Calculations on monoclinic Au4AlSn (C2/m) with r2SCAN yield a lightness (L*) of 87, a CIE 1976 a* coordinate of 0.00, a CIE 1976 b* coordinate of 2 and a C*_ab of 2.

Calculations on BiOI (001) [P4/nmm] covered by Hf (0001) [P63/mmc] with r2SCAN+rVV10 yield a shortest interatomic distance across the interface of 2.95 angstrom.

With MACE-MPA-0 (machine-learned potential), we obtain for tetragonal V2PtAuNi8 (P-4m2) a bulk modulus of 222 GPa.

Calculations on a neutral vacant P site (Va_{P}) (site 1 of 3) in monoclinic InGa6P3Sb4 (Cm) (relative to the pure elements, supercell of 42 atoms) with r2SCAN yield a formation energy E_f of 2.97 eV.

With r2SCAN, we obtain for monoclinic Lu2SiO5 (P21/c) an average Bader charge of Lu of 2.24 e, an average Bader charge of Si of 3.31 e and an average Bader charge of O of -1.56 e.

With r2SCAN, we obtain for Au5Zn4Si (P4/mmm) a D(E) averaged from about 0.2 eV below to about 0.2 eV above E_F of 0.243 states/eV per atom.

With PBEsol, we obtain for tetragonal Ti4AuAg (P4/mmm) a resistivity ρ at 300 K of 43.2 μΩ·cm.

With r2SCAN+rVV10, we obtain for hexagonal InBi (P63/m) an E_f of 0.09 eV atom⁻¹.

With r2SCAN, we obtain for cubic WCr4Pt (F-43m) a reflectance (λ = 450 nm) of 62 %, a reflectance (λ = 550 nm) of 64 %, a reflectance (λ = 633 nm) of 63 % and a reflectance (λ = 650 nm) of 64 %.

Calculations on Cd2SbCl (I-42d) with r2SCAN+rVV10 shifted to the HSE06 gap yield an ordinary refractive index at 589 nm of 2.89 and a refractive index n_c at 589 nm of 3.28.

With r2SCAN, we obtain for tetragonal CaMg2In5 (I4/mmm) an unscreened plasma energy of the conduction electrons of 6.99 eV, a minimum unscreened plasma energy over polarizations of 6.20 eV, a lowest bulk plasmon energy of 11.48 eV, a −ε′/ε″ (633 nm) of 1.4, a solar absorptance of an opaque sample of 17 % and a visible transmittance T_vis at a film thickness of 10 nm of 18 %.

With HSE06, we obtain for hexagonal Ce2HTe2F (P-6m2) a computed E_g of 2.11 eV.

With r2SCAN+rVV10, we obtain for trigonal HgGaSCl (P3m1) a CBM effective mass of 0.26 m_0.

Calculations on triclinic OsBr5 (P-1) with r2SCAN+rVV10 yield a largest spin magnetic moment in an atom-centered sphere of 1.44 μB.

With r2SCAN+rVV10, we obtain for tetragonal RaIF (P4/nmm) an electron density-of-states effective mass of 0.50 m_0, a N_C (300 K) of 8.8e+18 cm^-3, an energy separation between the two lowest conduction bands of 0.36 eV, an effective mass of a hole (m*_h) of 1.8 m_0, a valence-band density-of-states effective mass of 3.9 m_0 and a VB effective density of states at 300 K of 1.9e+20 cm^-3.

Calculations on AuZn on amorphous ZrO2 with r2SCAN with HSE06 band edges (remark: a learned potential made the glass; doubtful) yield a Schottky barrier to the valence band of 3.873 eV.

With r2SCAN+U shifted to the HSE06 gap, we obtain for tetragonal CaAgFeF6 (P42nm) a static index of refraction (electronic only) of 1.55, a high-frequency dielectric constant of 2.41, a n at 589 nm of 1.58, a long-wavelength birefringence of 0.012, a birefringence at 589 nm of 0.008 and an Abbe value of 22.

With r2SCAN, we obtain for trigonal RbInMo2O8 (P-3m1) a pressure derivative of the band gap of 23.8 meV/GPa, a computed slope of E_g versus the natural logarithm of volume of -0.65 eV, a computed volume deformation potential of the minimum direct band gap of -0.65 eV and a K of 27.2 GPa.

With r2SCAN+rVV10, we obtain for C15H11ClLiN3O4 (P-1) an electron density-of-states effective mass of 4.3 m_0, a N_C (300 K) of 2.2e+20 cm^-3, an energy separation between the two lowest conduction bands of 0.04 eV, an effective mass of a hole (m*_h) of 8.5 m_0, a valence-band density-of-states effective mass of 8.0 m_0 and a VB effective density of states at 300 K of 5.7e+20 cm^-3.

With r2SCAN shifted to the HSE06 gap + spin-orbit coupling, we obtain for InTeI (P21/c) a computed absorption onset energy minus bandgap of 0.14 eV, an energy at which direct absorption first reaches 10 per micrometre of 2.68 eV, a direct absorption coefficient at 589 nm of 0.00 per μm and a limiting efficiency of a 0.5-micrometre-thick solar cell based on the direct absorption spectrum of 16.5 %.

With HSE06, we obtain for N at the O position (N_{O}) in triclinic Ag2W2O7 (P-1) (Wyckoff 2i, at 0.11 0.14 1.0 in direct coordinates) a trap level E_t − E_v (0/−) of 0.74 eV and a trap depth E_c − E_t (0/−) of 2.12 eV.

Calculations on rhombohedral Ba2IrCu (R3m) (-0.75% equibiaxial strain in (0001)) with r2SCAN yield a lowest optical phonon frequency at Γ (imaginary shown as negative) of 56.02 cm-1.

With r2SCAN+rVV10, we obtain for a (1 0 1)-oriented tetragonal LaSnO surface (P4/nmm) an E_surf of 0.84 J/m².

Calculations on La3Rh2IrSn3 (P-62m) with r2SCAN yield a number of 5d electrons per iridium atom in filled states of 8.1, a centre of gravity of the occupied Ir 5d states with respect to the Fermi energy of -2.53 eV, a number of 5s electrons per tin atom in filled states of 1.3, a centre of gravity of the occupied Sn 5s states with respect to the Fermi energy of -7.55 eV, a number of 5p electrons per tin atom in filled states of 2.7 and a centre of gravity of the occupied Sn 5p states with respect to the Fermi energy of -2.75 eV.

With r2SCAN, we obtain for monoclinic K2ScPuO4 (P2/m) a Sc–O nearest-neighbor distance of 2.15 angstrom, a Pu–O nearest-neighbor distance of 2.35 angstrom and a K–O nearest-neighbor distance of 2.70 angstrom.

Calculations on monoclinic Hf2Rh2SbAs (Pm) with r2SCAN yield an electron density-of-states effective mass of 0.85 m_0, a N_C (300 K) of 2e+19 cm^-3, an energy separation between the two lowest conduction bands of 0.20 eV, an effective mass of a hole (m*_h) of 0.46 m_0, a valence-band density-of-states effective mass of 1.4 m_0 and a VB effective density of states at 300 K of 3.9e+19 cm^-3.

Calculations on monoclinic Ir2O5 (C2/c) with r2SCAN yield a mean atomic volume of 10.6 Å³ per atom.

With r2SCAN, we obtain for Co2Pt9Cu (P4/mmm) a bulk modulus of 243 GPa.

Calculations on Cu (100) [Fm-3m] covered by Ta (110) [Im-3m], lattice match 2 with r2SCAN+rVV10 yield a work per unit area to separate the interface into two free surfaces of 3.93 J/m², a shortest interatomic distance across the interface of 2.51 angstrom and a work function difference (Ta minus Cu) of 0.340 eV.

With r2SCAN+rVV10 and r2SCAN, we obtain for monoclinic SbP5 (Cm) a longitudinal e_max of 0.54 C/m2, a maximum longitudinal piezoelectric strain constant of 14.6 pC/N, a maximum shear piezoelectric coefficient d of 23.7 pC/N, an absolute value of the hydrostatic piezoelectric charge coefficient of 12.4 pC/N, a maximum longitudinal g coefficient of 122 mV m/N and a highest electromechanical coupling constant K² (thickness mode) of 5.1 %.

With OFR2, we obtain for Ag2Al (Cmcm) an E_f of -0.08 eV atom⁻¹.

With r2SCAN+rVV10, we obtain for Im-3m Cr(100) on I4/m Ba2CaWO6(001) a shortest interatomic distance across the interface of 1.92 angstrom and an interface dipole potential of 0.03 eV.